{"formula": "V2Rh3Zn", "sg": "P4/mmm", "xc": "DFT (r2SCAN)", "atomic volume [A^3/atom]": 13.5}
{"formula": "Zn4SeTe3", "sg": "Pmm2", "xc": "DFT (r2SCAN)", "atomic volume [A^3/atom]": 27.0}
{"formula": "Ta2V3Si3 (tantalum vanadium silicide)", "sg": "I4cm", "xc": "DFT (r2SCAN)", "atomic volume [A^3/atom]": 14.1}
{"formula": "BiCuSnTe3 (bismuth copper tin telluride)", "sg": "P2_1/m", "xc": "r2SCAN+rVV10", "atomic volume [A^3/atom]": 30.6}
{"formula": "Sc2Hg3Sb4 (scandium mercury antimonide)", "sg": "P-43m", "case": "+2.4% [110] uniaxial strain", "xc": "DFT (r2SCAN)", "atomic volume [A^3/atom]": 32.1}
{"formula": "intermetallic TiRhAu", "sg": "C2/c", "xc": "SG4", "atomic volume [A^3/atom]": 15.2}
{"formula": "intermetallic YZrIn2", "sg": "Pmmm", "xc": "DFT (r2SCAN)", "atomic volume [A^3/atom]": 24.0}
{"formula": "Sb4As2Te3", "sg": "P-3m1", "xc": "r2SCAN+D4", "atomic volume [A^3/atom]": 29.0}